First-principles data

Crystal, Symmetry, Theory, Result
CaCrMgNaO12Si4, C2, r2SCAN+U, nearest neighbours (Si–O) 1.59 Å; nearest neighbours (Cr–O) 1.97 Å; nearest neighbours (Mg–O) 2.02 Å; nearest neighbours (Ca–O) 2.35 Å; nearest neighbours (Na–O) 2.37 Å
Cu2InO4Y, P-3m1, r2SCAN meta-GGA, nearest neighbours (Cu–O) 1.81 Å; nearest neighbours (In–O) 2.22 Å; nearest neighbours (Y–O) 2.25 Å
CsLa2CuSe4, Cmcm, r2SCAN+rVV10, nearest neighbours (Cu–Se) 2.46 Å; nearest neighbours (La–Se) 2.92 Å; nearest neighbours (Cs–Se) 3.51 Å
ScInMo2O8, P-3m1, r2SCAN+U, nearest neighbours (Mo–O) 1.72 Å; nearest neighbours (Sc–O) 2.09 Å; nearest neighbours (In–O) 2.91 Å
Sc10Sn4N3, I4/mmm, r2SCAN meta-GGA, nearest neighbours (Sc–N) 2.21 Å; nearest neighbours (Sc–Sn) 3.02 Å
Co3Ge2Mn, P-3m1, r2SCAN meta-GGA, nearest neighbours (Co–Ge) 2.40 Å; nearest neighbours (Mn–Co) 2.47 Å
Cl9Cs3Lu2, R-3c, r2SCAN+rVV10, nearest neighbours (Lu–Cl) 2.49 Å; nearest neighbours (Cs–Cl) 3.64 Å
Br6Cs2LaTl, P21/c, r2SCAN+rVV10, nearest neighbours (La–Br) 2.93 Å; nearest neighbours (Tl–Br) 3.21 Å; nearest neighbours (Cs–Br) 3.60 Å
sphalerite-type cadmium(II) selenide, -, r2SCAN+rVV10, nearest neighbours (Cd–Se) 2.64 Å
BrDyO4W, P-1, r2SCAN meta-GGA, nearest neighbours (W–O) 1.76 Å; nearest neighbours (Dy–O) 2.24 Å; nearest neighbours (Dy–Br) 2.89 Å
Ba3EuI8, I4/mmm, r2SCAN+rVV10, nearest neighbours (Eu–I) 3.46 Å; nearest neighbours (Ba–I) 3.56 Å
Ag2Au9Cu, P4/mmm, r2SCAN meta-GGA, nearest neighbours (Au–Au) 2.82 Å; nearest neighbours (Cu–Au) 2.82 Å; nearest neighbours (Ag–Au) 2.89 Å
Al8Fe4Sc, I4/mmm, r2SCAN meta-GGA, nearest neighbours (Fe–Fe) 2.49 Å; nearest neighbours (Fe–Al) 2.50 Å; nearest neighbours (Sc–Al) 2.91 Å
Cr4SnTe8, R-3m, r2SCAN+rVV10, nearest neighbours (Cr–Te) 2.72 Å; nearest neighbours (Sn–Te) 3.03 Å
CoGd2Sn4, Amm2, r2SCAN meta-GGA, nearest neighbours (Co–Sn) 2.46 Å; nearest neighbours (Sn–Sn) 2.94 Å; nearest neighbours (Gd–Sn) 3.22 Å
HgO6PbTe, P-31c, r2SCAN meta-GGA, nearest neighbours (Te–O) 1.94 Å; nearest neighbours (Pb–O) 2.17 Å; nearest neighbours (Hg–O) 2.40 Å
AsHgK, P63/mmc, r2SCAN+rVV10, nearest neighbours (Hg–As) 2.62 Å; nearest neighbours (K–As) 3.58 Å
BaAg5Cd, I-4m2, r2SCAN meta-GGA, nearest neighbours (Ag–Ag) 2.81 Å; nearest neighbours (Ag–Cd) 2.82 Å; nearest neighbours (Ba–Ag) 3.21 Å
Co5Sc4Ti, P4/mmm, r2SCAN meta-GGA, nearest neighbours (Ti–Co) 2.59 Å; nearest neighbours (Sc–Co) 2.68 Å
Al8Cr3, C2/m, r2SCAN meta-GGA, nearest neighbours (Cr–Al) 2.68 Å; nearest neighbours (Al–Al) 2.70 Å
CsCdVBr6, C2, r2SCAN+U+rVV10, nearest neighbours (V–Br) 2.54 Å; nearest neighbours (Cd–Br) 2.75 Å; nearest neighbours (Cs–Br) 3.55 Å
AuPdPtSn, F-43m, r2SCAN meta-GGA, nearest neighbours (Pd–Au) 2.80 Å; nearest neighbours (Pd–Sn) 2.80 Å; nearest neighbours (Pt–Au) 2.80 Å
ZnIn2Se4, I-4, r2SCAN+rVV10, nearest neighbours (Zn–Se) 2.46 Å; nearest neighbours (In–Se) 2.60 Å
I8In3Na, C2/m, r2SCAN+rVV10, nearest neighbours (In–I) 2.71 Å; nearest neighbours (Na–I) 3.11 Å